Simulation summary

r²SCAN shifted to the HSE06 gap predicts that EuRb2P2O7 (C2/c, No. 15) has a calculated onset above band gap of 1.47 eV, an onset of direct absorption at 10 per μm of 4.47 eV, a direct absorption at 589 nm of 0.00 per μm and an efficiency of an ideal solar cell 0.5 μm thick by direct absorption of 1.5 %.
r²SCAN shifted to the HSE06 gap gives TcSc2Na3O6 (C2/m, No. 12) a calculated onset above band gap of 1.25 eV, an onset of direct absorption at 10 per μm of 3.94 eV, a direct absorption at 589 nm of 0.00 per μm and an efficiency of an ideal solar cell 0.5 μm thick by direct absorption of 4.2 %.